PBEsol run on Mg₂Cd₂HgTe₅ (Imm2) finished: unit cell volume (20 atoms) = 677.9 Å³
PBEsol run on Cu3In5Al (P3m1) finished: unit cell volume (Z = 1) = 175.4 Å³, volume per atom = 19.49 Å³
r2SCAN+rVV10 run on Nb₅V₃S₂₀ (Cm) finished: volume of the unit cell = 1075 Å³, number of formula units Z = 2
PBEsol run on Li₃Lu₂ScTe₆ (P-31m) finished: conventional cell volume (12 atoms) = 309.4 Å³
r2SCAN run on LiCuO₂ (C2/m) finished: volume of the conventional unit cell = 74.32 Å³, number of atoms in the cell = 8
PBEsol run on Ta₃TiO₈ (I-42m) finished: conventional cell volume = 247.1 Å³, number of formula units Z = 2
PBEsol run on ZnInAlTe₄ (I-4) finished: unit-cell volume (14 atoms) = 441.3 Å³, volume per atom = 31.52 Å³
r2SCAN run on MnIr₄Al₃ (I4/mmm) finished: conventional cell volume = 217.3 Å³, number of formula units Z = 2